Simulation summary

The point defect Ca_Sr in Sr3CaO4 in Cmmm, orthorhombic (Wyckoff 4f, x = 0.25, y = 0.25, z = 0.5, most favourable chemical potentials for this defect) was studied in r2SCAN with HSE06 band edges, where its defect formation energy E^f for a mid-gap Fermi level equals 0.08 eV.